Simulation summary

Formula	Symmetry	Case	Method	Remark	Hole mass (harmonic mean over directions) [m_e]
delafossite CuRhO$_{2}$	R$\bar{3}$m, no. 166	+1.6% uniaxial strain along [1-100]	optB88-vdW	doubtful	1.903